Calculated properties

| Crystal | Space group | Case | Method | Remark | Result |
|---|---|---|---|---|---|
| monoclinic gallium oxide | - | point defect V<sub>Ga</sub> | HSE06 | v_Ga(+1) can rearrange into a lower defect; the host may rearrange around v_Ga(+1); v_Ga can rearrange into a lower defect | metastable (+1/0) defect level above the top of the valence band 1.69 eV; metastable (+1/0) defect level below the bottom of the conduction band 2.49 eV |
| rutile germanium dioxide | - | V<sub>O</sub>–H<sub>i</sub> complex | HSE06 | the atom fills the vacancy | metastable (+2/+1) defect level above the top of the valence band 0.95 eV; metastable (+2/+1) defect level below the bottom of the conduction band 2.79 eV |
| α-quartz silica | P3<sub>2</sub>21 | Mg<sub>Si</sub>–S<sub>O</sub> complex | HSE06 | Mg_Si–S_O(+1) may not be converged | metastable (+2/+1) defect level above the top of the valence band 2.61 eV; metastable (+2/+1) defect level below the bottom of the conduction band 5.17 eV; metastable (+1/0) defect level above the top of the valence band 2.61 eV; metastable (+1/0) defect level below the bottom of the conduction band 5.17 eV |
| hexagonal La2O3 | P-3m1 | vacancy of O next to interstitial H | HSE06 | the atom fills the vacancy | metastable (+2/+1) defect level above the top of the valence band 1.29 eV; metastable (+2/+1) defect level below the bottom of the conduction band 4.02 eV; metastable (+1/0) defect level above the top of the valence band 4.90 eV; metastable (+1/0) defect level below the bottom of the conduction band 0.41 eV; metastable (0/-1) defect level above the top of the valence band 4.79 eV; metastable (0/-1) defect level below the bottom of the conduction band 0.52 eV |
| hafnium oxide (HfO<sub>2</sub>) | Pca2<sub>1</sub> | Al<sub>Hf</sub>–Sc<sub>Hf</sub> complex | r2SCAN | the host may rearrange around Al_Hf–Sc_Hf(0) | metastable (0/-1) defect level above the top of the valence band 0.74 eV |
| ZrSiO4 | I41/amd | P on Si's site | HSE06 | some electrons of P_Si(-3) may be the host's own | metastable (-2/-3) defect level above the top of the valence band 5.42 eV; metastable (-2/-3) defect level below the bottom of the conduction band 1.04 eV |
| hafnium silicate (HfSiO<sub>4</sub>) | I4<sub>1</sub>/amd | Ti<sub>Hf</sub>–V<sub>Hf</sub> complex | HSE06 | - | metastable (0/-1) defect level above the top of the valence band 2.04 eV; metastable (0/-1) defect level below the bottom of the conduction band 5.20 eV; metastable (-1/-2) defect level above the top of the valence band 1.55 eV; metastable (-1/-2) defect level below the bottom of the conduction band 5.69 eV; metastable (-2/-3) defect level above the top of the valence band 2.50 eV; metastable (-2/-3) defect level below the bottom of the conduction band 4.74 eV |
| HfZrO4 | Pc | Hf vacancy, an ordered alloy | r2SCAN | v_Hf can rearrange into a lower defect | metastable (-2/-3) defect level above the top of the valence band 1.18 eV; metastable (-3/-4) defect level above the top of the valence band 0.96 eV |
| 4H-silicon carbide | - | B<sub>C</sub>–V<sub>Si</sub> complex | r2SCAN | B_C–v_Si(0) can rearrange into a lower defect; B_C–v_Si can rearrange into a lower defect | metastable (+1/0) defect level above the top of the valence band -0.13 eV |
| Si2N2O | Cmc21 | F on O's site next to O on N's site | HSE06 | - | metastable (-1/-2) defect level above the top of the valence band 4.87 eV; metastable (-1/-2) defect level below the bottom of the conduction band 1.74 eV |
| CaF2 | Fm-3m | vacancy of Ca next to interstitial H | r2SCAN | v_Ca–H_i(-3) may not be converged | metastable (-2/-3) defect level above the top of the valence band 5.60 eV |
| wurtzite GaN | P63mc | Be on Ga's site next to a vacancy of N | HSE06 | - | metastable (+2/+1) defect level above the top of the valence band 1.11 eV; metastable (+2/+1) defect level below the bottom of the conduction band 2.08 eV; metastable (+1/0) defect level above the top of the valence band 0.89 eV; metastable (+1/0) defect level below the bottom of the conduction band 2.31 eV |
| InGaZnO4 | P2/m | Al on Zn's site next to a vacancy of Ga, an ordered alloy | r2SCAN | Al_Zn–v_Ga(-2) can rearrange into a lower defect; Al_Zn–v_Ga can rearrange into a lower defect | metastable (-1/-2) defect level above the top of the valence band 0.68 eV |
| m-zirconia | - | Cl<sub>O</sub>–Ge<sub>Zr</sub> complex | r2SCAN | Cl_O–Ge_Zr(+5) may not be converged; the host may rearrange around Cl_O–Ge_Zr(+5) | metastable (+5/+4) defect level above the top of the valence band -0.18 eV |
| corundum (alumina) | - | C<sub>O</sub>–C<sub>O</sub> complex | r2SCAN | C_O–C_O(+6) may not be converged; a level of C_O–C_O may be missing | metastable (+6/+5) defect level above the top of the valence band 0.31 eV |
| CuAu-I ordered InGaAs2 | P-4m2 | Si on In's site next to a vacancy of As, an ordered alloy | HSE06 | the host may rearrange around Si_In–v_As(0) | metastable (+1/0) defect level above the top of the valence band 0.30 eV; metastable (+1/0) defect level below the bottom of the conduction band 0.33 eV |
| diamond-cubic Ge | Fd-3m | As on Ge's site next to Bi on Ge's site | r2SCAN | - | metastable (+2/+1) defect level above the top of the valence band 0.18 eV; metastable (+1/0) defect level above the top of the valence band 0.11 eV |
| cubic Y2O3 | Ia-3 | Zr on Y's site next to a vacancy of Y | r2SCAN | the host may rearrange around Zr_Y–v_Y(+1) | metastable (+1/0) defect level above the top of the valence band 1.03 eV |
| cubic gallium phosphide | - | O<sub>P</sub>–Si<sub>Ga</sub> complex | HSE06 | - | metastable (+2/+1) defect level above the top of the valence band 1.12 eV; metastable (+2/+1) defect level below the bottom of the conduction band 1.12 eV; metastable (+1/0) defect level above the top of the valence band 0.71 eV; metastable (+1/0) defect level below the bottom of the conduction band 1.53 eV |
| β-silicon nitride | - | Si<sub>N</sub>–Si<sub>N</sub> complex | HSE06 | - | metastable (-1/-2) defect level above the top of the valence band 4.55 eV; metastable (-1/-2) defect level below the bottom of the conduction band 1.23 eV |
| 2H-aluminum nitride | - | B<sub>Al</sub>–B<sub>Al</sub> complex | HSE06 | - | metastable (0/-1) defect level above the top of the valence band 5.52 eV; metastable (0/-1) defect level below the bottom of the conduction band 0.08 eV |
| zinc-blende aluminum arsenide | F-43m | Be<sub>Al</sub>–H<sub>i</sub> complex | r2SCAN | Be_Al–H_i(-2) is lower with its parts further apart | metastable (-1/-2) defect level above the top of the valence band 0.81 eV |
| cubic indium phosphide | F-43m | C<sub>P</sub>–V<sub>In</sub> complex | r2SCAN | C_P–v_In can rearrange into a lower defect | metastable (-1/-2) defect level above the top of the valence band 0.79 eV; metastable (-2/-3) defect level above the top of the valence band 0.64 eV |
| BN | F-43m | O on N's site next to O on N's site | r2SCAN | - | metastable (+2/+1) defect level above the top of the valence band 4.14 eV; metastable (+1/0) defect level above the top of the valence band 2.84 eV |